formula	symmetry	functional	result
GeW2	No. 63	r²SCAN	average volume per atom 17 Å³ per atom
B2VZr	No. 38	r²SCAN	average Bader charge of Zr 1.46 e; average Bader charge of V 0.85 e; average Bader charge of B -1.16 e
Pd6RhV	No. 123	SevenNet-l3i5 (machine-learned potential)	VRH shear modulus G 57.52 GPa; isotropic Young's modulus in the Voigt–Reuss–Hill (VRH) scheme 155.4 GPa; C11 272.7 GPa; C12 95.82 GPa; C13 151.6 GPa; C33 216.9 GPa
IrRu4V5	No. 123	r²SCAN	mean-field critical temperature 273 K; Weiss temperature 171 K; magnon band width 415 meV